{"compound": "tetragonal BeMgI4", "space_group": "I-4", "method": "DFT (LDA)", "net magnetic moment per formula unit [μB]": 0.00}
{"compound": "Mo3Te3S", "space_group": "R-3", "method": "DFT-r2SCAN", "net magnetic moment per formula unit [μB]": 0.00}
{"compound": "Zr3Sb2N2", "space_group": "R-3m", "method": "DFT-r2SCAN", "net moment [μB per formula unit]": 0.00}
{"compound": "rhombohedral Sn2SrAs2", "space_group": "R-3m", "method": "DFT-r2SCAN", "magnetic moment per formula unit [μB]": 0.00}
{"compound": "rhombohedral HfEuN2", "space_group": "R-3m", "method": "DFT-r2SCAN", "total magnetic moment per formula unit [μB]": 0.00}
{"compound": "monoclinic La3C14", "space_group": "C2/m", "method": "DFT-r2SCAN", "magnetic moment per formula unit [μB]": 0.00}
{"compound": "Eu3Ti2O7", "space_group": "I4/mmm", "method": "DFT-r2SCAN", "remark": "the magnetic order is undecided", "net moment per formula unit [μB]": 20.9}
{"compound": "tetragonal Al7Ce2Sb10", "space_group": "P-4m2", "method": "DFT-PBE", "net moment per formula unit [μB]": 0.00}
{"compound": "monoclinic ReLi2Br6", "space_group": "C2/m", "method": "r²SCAN+rVV10", "net moment [μB/formula unit]": 0.00}
{"compound": "triclinic MnCo3F12", "space_group": "P-1", "method": "DFT-HSE06", "magnetic moment [μB/formula unit]": 0.00}
{"compound": "LiMnPO4", "space_group": "Pnma", "method": "DFT-PBE", "remark": "in its own antiferromagnetic order", "net magnetic moment per formula unit [μB]": 0.00}
{"compound": "half-Heusler MgLiP", "method": "r²SCAN+rVV10", "net magnetic moment per formula unit [μB]": 0.00}
{"compound": "tetragonal Ga2BeSe4", "space_group": "I-4", "method": "rev-vdW-DF2", "net moment per formula unit [μB]": 0.00}
{"compound": "CrGe3", "space_group": "Cmmm", "method": "DFT-r2SCAN", "magnetic moment [μB/formula unit]": 0.05}
{"compound": "V2MoSe4Te2", "space_group": "P3m1", "method": "r²SCAN+rVV10", "remark": "other calculations of this phase find no net moment", "net magnetic moment [μB/formula unit]": 2.04}
{"compound": "orthorhombic In2YN3", "space_group": "Cmc21", "method": "r²SCAN+rVV10", "net moment per formula unit [μB]": 0.00}